With DFT (r2SCAN), we obtain for the (100) surface of tetragonal PdO [P4$_{2}$/mmc] an E$_{vac}$ − E$_{F}$ of 5.62 eV.
With DFT (PBEsol), we obtain for the (10-10) surface of Sr2Mg6Zn3 [P-62m] (22.1 Å film) an E$_{vac}$ − E$_{F}$ of 3.31 eV.
With r²SCAN+rVV10, we obtain for the (210) surface of maslovite (BiPtTe) (outermost layer half a plane of Pt, subsurface BiTe) an E$_{vac}$ − E$_{F}$ of 4.49 eV.
Calculations on the (10$\bar{1}$1) surface of HfMn$_{6}$Sn$_{6}$ [P6/mmm] (film thickness 8.2 Å) with AM05 yield an E$_{vac}$ − E$_{F}$ of 4.13 eV.
Calculations on the (001) surface of Ca$_{2}$Zn$_{3}$Si [Fmmm] (outermost layer 2 Ca, subsurface 2 Zn) with DFT (r2SCAN) yield an E$_{vac}$ − E$_{F}$ of 2.80 eV.
With DFT (r2SCAN), we obtain for a (100)-oriented slab of BaRuIrAs$_{2}$ (around 8 angstroms thick, outermost ruthenium swapped out for cobalt) (remark: doubtful) an E$_{vac}$ − E$_{F}$ of 3.58 eV.
With DFT (r2SCAN), we obtain for the (210) surface of TaMnSb [F$\bar{4}$3m] an E$_{vac}$ − E$_{F}$ of 3.83 eV.
With DFT (r2SCAN), we obtain for the (103) surface of LiNdSb$_{2}$ [P4/nmm] an E$_{vac}$ − E$_{F}$ of 4.01 eV.
With DFT (r2SCAN), we obtain for the (100) surface of Ho5Mg24 [I-43m] (ending in 2 Mg over 2 Ho) an E$_{vac}$ − E$_{F}$ of 3.51 eV.
With DFT (r2SCAN), we obtain for the (001) surface of SrAu$_{2}$ZnSn [I$\bar{4}$m2] (outermost layer half a plane of Au, subsurface ZnSn) an E$_{vac}$ − E$_{F}$ of 4.62 eV.
With DFT (r2SCAN), we obtain for the (10-10) surface of ZrMn6Sn6 [P6/mmm] (ending in half a plane of Sn over ZrMn2Sn2) an E$_{vac}$ − E$_{F}$ of 4.34 eV.
Calculations on the (001) surface of Zr$_{9}$S$_{2}$ [I4$_{1}$/amd] (outermost layer half a plane of Zr, subsurface 4 S) with DFT (r2SCAN) yield an E$_{vac}$ − E$_{F}$ of 3.67 eV.
Calculations on the (112) surface of EuNi$_{2}$As$_{2}$ [P4/nmm] with DFT (r2SCAN) yield an E$_{vac}$ − E$_{F}$ of 3.92 eV.
With DFT (r2SCAN), we obtain for the (210) surface of YIrSn [Pnma] (outermost layer Ir, subsurface Y) an E$_{vac}$ − E$_{F}$ of 3.79 eV.
With r²SCAN+D3(BJ), we obtain for an atomically thin sheet of V$_{2}$Se$_{3}$ [C2/m] (thickness of 2 layers) (remark: doubtful: the smearing may have much effect on the result) an E$_{vac}$ − E$_{F}$ of 5.11 eV.
With DFT (r2SCAN), we obtain for the (101) surface of LiTa$_{3}$Ru$_{4}$ [I4/mmm] an E$_{vac}$ − E$_{F}$ of 4.04 eV.
Calculations on the (110) surface of ScTeSe4 [C2/m] (ending in half a plane of Te over Se) with r²SCAN+rVV10 yield an E$_{vac}$ − E$_{F}$ of 4.93 eV.
With DFT (r2SCAN), we obtain for the (011) surface of Ca$_{2}$PdPtZn [Imm2] (outermost layer Ca, subsurface Pd) an E$_{vac}$ − E$_{F}$ of 3.11 eV.
With DFT (r2SCAN), we obtain for the (11$\bar{2}$0) surface of GaAlAs$_{2}$ [P$\bar{3}$m1] (film thickness 9.4 Å) (remark: doubtful: the cell's symmetry or starting geometry may have kept it from a lower structure) an E$_{vac}$ − E$_{F}$ of 5.37 eV.
Calculations on the (001) surface of Ca$_{2}$Cu$_{3}$Si [Cm] (outermost layer Ca, subsurface Cu and Si) with DFT (r2SCAN) yield an E$_{vac}$ − E$_{F}$ of 2.50 eV.
Calculations on the (211) surface of SrB$_{3}$C$_{3}$ clathrate with DFT (r2SCAN) yield an E$_{vac}$ − E$_{F}$ of 3.61 eV.
With DFT (r2SCAN), we obtain for the (11$\bar{1}$) surface of Cr$_{5}$Se$_{8}$ [C2/m] (outermost layer Se, subsurface Se, Cr, Cr and 2 Se) an E$_{vac}$ − E$_{F}$ of 5.44 eV.
With DFT (r2SCAN), we obtain for the (100) surface of W7Mo [Im-3m] (ending in half a plane of W over W3Mo) an E$_{vac}$ − E$_{F}$ of 3.79 eV.
Calculations on a (100)-oriented slab of Fe$_{3}$Ir$_{8}$ (approximately 8 Å thick, {510} in cubic notation, with cobalt replacing the outermost iridium) with DFT (r2SCAN) (remark: doubtful) yield an E$_{vac}$ − E$_{F}$ of 4.86 eV.
With DFT (PBEsol), we obtain for the (105) surface of Ta$_{2}$Ru [I4/mmm] an E$_{vac}$ − E$_{F}$ of 4.17 eV.
Calculations on the (010) surface of NaC6 [P2/m] with DFT (r2SCAN) yield an E$_{vac}$ − E$_{F}$ of 2.84 eV.
Calculations on the (211) surface of Sc$_{2}$Au$_{2}$Sn [P4/mbm] with r²SCAN+rVV10 yield an E$_{vac}$ − E$_{F}$ of 4.08 eV.
Calculations on the (111) surface of LiRhGa$_{2}$ [Fm$\bar{3}$m] (outermost layer half a plane of Li, subsurface Ga) with DFT (r2SCAN) yield an E$_{vac}$ − E$_{F}$ of 3.56 eV.
Calculations on the (0001) surface of Zr$_{2}$C [P$\bar{3}$m1] with r²SCAN+rVV10 yield an E$_{vac}$ − E$_{F}$ of 4.52 eV.
Calculations on the (10$\bar{1}$7) surface of BaPt$_{2}$Au [R$\bar{3}$m] with DFT (r2SCAN) yield an E$_{vac}$ − E$_{F}$ of 2.46 eV.
With DFT (r2SCAN), we obtain for the (0001) surface of Cr2GaN [P63/mmc] (ending in Ga over Cr) an E$_{vac}$ − E$_{F}$ of 4.58 eV.
With DFT (r2SCAN), we obtain for the (100) surface of MgRh$_{6}$Al$_{5}$ [Immm] (outermost layer MgRh$_{6}$Al$_{5}$, subsurface MgRh$_{6}$Al$_{5}$) an E$_{vac}$ − E$_{F}$ of 4.65 eV.